Simulation summary

crystal  symmetry  functional  energy above hull [meV/atom]  cohesive energy [eV/atom]  density [g/cm³]  formation energy with spin-orbit coupling [eV/atom]
Cs3RbAu2Sb2  #6  r2SCAN+rVV10  4  2.66  5.85  -0.602